Calculated properties

Ba3Ga2As4 in C2/m was studied in r²SCAN+rVV10, where its Ba 5d partial density of states at the Fermi level per eV per Ba atom equals 0.022, its Ga 4s partial density of states at the Fermi level per eV per Ga atom equals 0.036, its Ga 4p partial density of states at the Fermi level per eV per Ga atom equals 0.035, its As 4s partial density of states at the Fermi level per eV per As atom equals 0.003 and its As 4p partial density of states at the Fermi level per eV per As atom equals 0.044. NiRhB in F-43m was studied in DFT (r2SCAN), where its reflectance trough wavelength equals 400 nm and its reflectance at the dip equals 39 %. Within r²SCAN+rVV10, La4IrTe3 in P2/c is found to have a Te 5s PDOS per atom integrated over occupied states of 1.6, a band center ε_5s − EF of occupied Te states of -11.77 eV, a Te 5p PDOS per atom integrated over occupied states of 4.5 and a band center ε_5p − EF of occupied Te states of -3.47 eV. A vacant sulfur site in sinnerite (Cu6As4S9) (Wyckoff site 1a, (x, y, z) = (0.25, 0.49, 1.01), atomic chemical potentials minimizing the defect formation energy) was studied in r²SCAN with HSE06 band edges (remark: further charges may be stable), where its formation energy in the 0 charge state with the Fermi level at the valence band maximum equals 1.13 eV. Within r²SCAN+SOC, holes in Bi6O8S in R-3 is found to have a S (900 K, doping 1e+18 cm⁻³) of 793 μV/K, a S (900 K, doping 1e+19 cm⁻³) of 595 μV/K, a S (900 K, doping 1e+20 cm⁻³) of 396 μV/K and a S (900 K, doping 1e+21 cm⁻³) of 197 μV/K. Within DFT (r2SCAN), Ga3SiCN3 in Pm (remark: signs depend on the cell's orientation) is found to have a Pockels coefficient r33 of -0.10 pm/V, a Pockels coefficient r13 of -0.05 pm/V, a Pockels coefficient r31 of -0.04 pm/V and a Pockels coefficient r51 of 0.03 pm/V. Within DFT (r2SCAN), Na3Cd2IrO6 in C2/m is found to have a N(EF) with SOC of 0.14 per eV per atom. Within r²SCAN+U, Rb6PuI8 in R-3 is found to have an energy above hull (E_hull) of 17 meV atom⁻¹ and a density of 4.03 g/cm3.